Computed values

| Crystal | Symmetry | Functional | ΔHf [eV atom⁻¹] |
|---|---|---|---|
| ScNbSe4 | P3 | r2SCAN+rVV10 | -1.28 |
| Mn3SiC | Cmcm | DFT (r2SCAN) | -0.23 |
| PdV2S6 | C2/m | r2SCAN+rVV10 | -0.75 |
| PtPd2Au | P4/mmm | PET-MAD-S 1.6 (machine-learned potential) | -0.02 |
| LiPbPaS4 | Imma | r2SCAN+rVV10 | -1.38 |
| SrPd2S4 | P21/m | DFT (r2SCAN) | -0.95 |
| ordered TiIn0.5Al0.5 | P4/mmm | WC | -0.30 |
| Ac6US12 | R-3 | r2SCAN+rVV10 | -2.28 |
| Rh4Zn3In | R-3m | DFT (r2SCAN) | -0.47 |
| Ag2Ni2RhO6 | C2/m | r2SCAN+U | -0.78 |
| NbCoNi4 | F-43m | DFT (r2SCAN) | -0.15 |
| La3MnSb | P4mm | MACE-MPA-0 (machine-learned potential) | -0.35 |